First-principles data

We ran r²SCAN, for the best-conducting or the mean polarisation on YTa2O6 (space group Pmc21, No. 26) (wavelength: 633, thickness: 10) and found that its lowest plasmon excitation energy (polarization-averaged or polarized along the best-conducting direction) is 1.86 eV.
When Ba3Bi2O (space group Cmcm, No. 63) is calculated with r²SCAN+rVV10, for the best-conducting or the mean polarisation, the lowest plasmon excitation energy (polarization-averaged or polarized along the best-conducting direction) is 2.13 eV.
We ran r²SCAN+rVV10, for the best-conducting or the mean polarisation on BiSc4Te3 (space group I4/mmm, No. 139) (remark: above a zero of ε1 at 1.41 eV that is too damped to count) and found that its lowest plasmon excitation energy (polarization-averaged or polarized along the best-conducting direction) is 16.75 eV.